Calculated properties

Ta6VW (Cmmm); r2SCAN; volume per atom 17.3 Å^3/atom
orthorhombic lead zirconate (#38), p-type carriers; r2SCAN + spin-orbit coupling; max. power factor/τ (Seebeck magnitude ≥ 100 μV/K, T = 300 K) 3.6 ×10¹⁰ W/(m K² s)
triclinic Li<sub>2</sub>Sn<sub>3</sub>Br<sub>8</sub> (#2); HSEsol; theoretical band gap E<sub>g</sub> 3.36 eV
orthorhombic SrYAg<sub>2</sub> (#38); r2SCAN; yttrium 4d occupation number per atom 2.1; yttrium 4d band centre (filled states only, Fermi level at zero) -1.52 eV; silver 4d occupation number per atom 9.8; silver 4d band centre (filled states only, Fermi level at zero) -5.19 eV
orthorhombic NaLaP<sub>2</sub>O<sub>7</sub> (#62); HSE06; theoretical band gap E<sub>g</sub> 7.14 eV
CoNiW2P4 (P-3m1); HSE06; DOS within ~0.2 eV of E<sub>F</sub> 0.237 states/eV per atom
orthorhombic La<sub>6</sub>Co<sub>2</sub>Al (#71); r2SCAN; theoretical band gap E<sub>g</sub> 0.00 eV
trigonal NaGeO<sub>6</sub>I (#149), -2% (0001) biaxial strain; PET-OMat-S (machine-learned potential); lowest zone-center optical phonon frequency (negative if imaginary) 144.6 cm-1
K3NpO2F5 (I41/a); r2SCAN; magnitude of m<sub>s</sub>(Np) with SOC 0.72 Bohr magnetons; total spin magnetic moment with spin-orbit coupling 0.91 μB per formula unit
orthorhombic Ta<sub>6</sub>NbRh (#38); r2SCAN; real relative permittivity (n² − k²) at 633 nm -7.0; Im(ε) at 633 nm 25
cubic Si<sub>3</sub>As<sub>4</sub> (#215); r2SCAN; clamped-ion permittivity ε<sub>∞</sub> computed with the r2SCAN functional 13.40
hexagonal RbAlPH (#186); r2SCAN; lowest zone-center optical phonon frequency (negative if imaginary) 63.37 cm-1